Simulation summary

- FO<sub>3</sub>SeTb [P2<sub>1</sub>/m]: r2SCAN meta-GGA (remark: 4f levels left out) energy above hull 15 meV/atom, density 4.98 g/cm³
- Zr2Se3S [Pmn21]: r2SCAN+rVV10 energy above hull 7 meV/atom, cohesive energy 5.48 eV/atom, density 4.93 g/cm³
- Na4Si2Se5 [P-1]: r2SCAN meta-GGA energy above hull 0.0 meV/atom, cohesive energy 3.44 eV/atom, density 3.37 g/cm³
- GeO<sub>4</sub>Rb<sub>2</sub>Tl<sub>2</sub> [P2<sub>1</sub>/m]: r2SCAN+rVV10 energy above hull 0.0 meV/atom, cohesive energy 3.95 eV/atom, density 6.56 g/cm³, formation energy with spin-orbit coupling -1.502 eV/atom